MnCo2As2 (P4mm); r²SCAN+rVV10; ΔE$_{f}$ -0.16 eV per atom
Ru$_{2}$YCaSi$_{4}$ (Pm), ruthenium-99 Mössbauer spectra; DFT-r2SCAN; average isomer shift relative to Ru metal -0.25 mm/s
NdKTe$_{4}$ (P4/nbm); r²SCAN and r²SCAN+rVV10; high-frequency dielectric constant 8.93; ionic dielectric constant ε$_{ion}$ 2.92; refractive index 2.99; birefringence δ 1.139; sub-gap reflectivity R 0.249; clamped-ion polarisability 36.0 Å³ per formula unit
VKCsCl$_{6}$ (Cm); r²SCAN+U+rVV10 shifted to the HSE06 gap; theoretical excess of the optical onset over the energy gap 0.31 eV; optical absorption edge at 10 μm⁻¹ (direct transitions only) 2.95 eV; α$_{direct}$ at λ = 589 nm 0.00 per μm; ideal solar cell efficiency η (thickness L = 0.5 μm, direct absorption) 10.4 %
CaTa4O11 (P6322); DFT-r2SCAN (remark: signs depend on the cell's orientation); r$_{41}$ -0.66 pm/V
AlGaScLa (F$\bar{4}$3m); DFT-r2SCAN; 4s orbital population per Ga atom (occupied states) 1.2; occupied Ga 4s band center relative to the Fermi level -6.16 eV; 4p orbital population per Ga atom (occupied states) 2.1; occupied Ga 4p band center relative to the Fermi level -2.13 eV; 3p orbital population per Al atom (occupied states) 2.1; occupied Al 3p band center relative to the Fermi level -2.00 eV
Co$_{4}$Y$_{3}$Ge$_{4}$ (Immm); DFT-r2SCAN; total magnetic moment per atom 0.00 Bohr magnetons per atom
HfInS$_{2}$ (R3m); DFT-r2SCAN; ΔE$_{f}$ -1.28 eV per atom